Crystal & Symmetry & Method & Result \\
\hline
Bi2Ti4O11 & C2/c & DFT-r2SCAN & volume of the conventional unit cell (68 atoms) 836.4 Å³; volume per atom 12.30 Å³ \\
B2 WMo & Pm-3m & DFT (LDA) & unit cell volume 30.52 Å³; number of atoms in the cell 2 \\
EuRu2Ge2 & I4/mmm & DFT-r2SCAN & volume of the conventional unit cell 185.1 Å³; number of atoms in the cell 10 \\
B3 AlAs & - & LAK & unit cell volume (Z = 4) 188.4 Å³; volume per atom 23.55 Å³ \\
rhombohedral Al$_2$In$_3$P$_2$Sb$_3$ & R3m & GAM & unit-cell volume (hexagonal axes) 914.9 Å³; number of formula units Z 3; volume per atom 30.50 Å³ \\
Al2SiSeS4 & Imm2 & DFT-r2SCAN & volume of the conventional unit cell (Z = 2) 365.1 Å³; volume per atom 22.82 Å³ \\
orthorhombic GaO$_4$V & Cmmm & DFT (LDA) & volume of the unit cell (Z = 2) 116.1 Å³; volume per atom 9.677 Å³ \\
wurtzite CdSe & P63mc & DFT (LDA) & unit cell volume (4 atoms) 109.8 Å³; volume per atom 27.45 Å³ \\
rhombohedral COZr$_2$ & R$\bar{3}$m & DFT-r2SCAN & conventional cell volume (hexagonal axes) 151.9 Å³; number of formula units Z 3 \\
tetragonal O$_4$SiZr & I$\bar{4}$m2 & DFT-r2SCAN & volume of the conventional unit cell (12 atoms) 136.9 Å³ \\
Mn3FeSi4 & R3 & DFT-r2SCAN & unit cell volume (hexagonal axes, Z = 3) 278.4 Å³ \\
monoclinic Cl$_9$Fe$_3$Na & Cc & r2SCAN+U+rVV10 & unit cell volume (Z = 4) 1446 Å³ \\